Calculated properties

Calculations on C13H16N2O3 (P-1, No. 2) with r²SCAN+rVV10 yield an average Bader volume per C atom of 9.5 Å^3, an average Bader volume per H atom of 5.0 Å^3, an average Bader volume per O atom of 17.7 Å^3 and an average Bader volume per N atom of 13.2 Å^3.
With r²SCAN, we obtain for Co5GaAl2B2 (P4/mbm, No. 127) a N_3d(E_F) of Co in states/(eV·Co atom) of 0.23, a N_4s(E_F) of Ga in states/(eV·Ga atom) of 0.002, a N_4p(E_F) of Ga in states/(eV·Ga atom) of 0.053, a N_3p(E_F) of Al in states/(eV·Al atom) of 0.053 and a N_2p(E_F) of B in states/(eV·B atom) of 0.052.
With r²SCAN with HSE06 band edges, we obtain for a Sr atom occupying an Ag lattice site (Sr_{Ag}) in delafossite AgScO2 (host decomposition products as atomic reservoirs) (remark: further charges may be stable) a defect formation energy at the valence band maximum (q = +1) of 0.51 eV.
Calculations on CaIn2Se4 (Cccm, No. 66) with r²SCAN+rVV10 yield a density of 5.07 g/cm^3, an energy above the lowest-energy combination of other phases of 24 meV per atom and a cohesive energy E_c of 3.73 eV/atom.